Computed values

| crystal | symmetry | functional | result |
|---|---|---|---|
| RbAgCdTe2 | I-4m2 | HSEsol | unit cell volume (10 atoms) 314.6 Å³ |
| GaIr$_2$Ti$_8$ | C2/m | PET-OMAD-S (machine-learned potential) | unit cell volume 338.5 Å³; number of atoms in the cell 22 |
| Ca2ScAlO5 | Pnma | HSE06 | unit cell volume (Z = 4) 456.8 Å³; volume per atom 12.69 Å³ |
| PtCeSi | I4$_1$md | r2SCAN | unit cell volume 256.4 Å³; number of formula units Z 4; volume per atom 21.37 Å³ |
| VMnB2 | Pmc21 | r2SCAN | unit cell volume 70.48 Å³; number of atoms in the cell 8 |
| GaPtZr | P6$_3$/mmc | r2SCAN | cell volume V (6 atoms) 103.0 Å³ |
| Li2NiSi3 | P63/mmc | r2SCAN | cell volume (12 atoms) 158.6 Å³ |
| MnCaO$_2$ | Amm2 | r2SCAN | unit-cell volume 98.24 Å³; number of formula units Z 2 |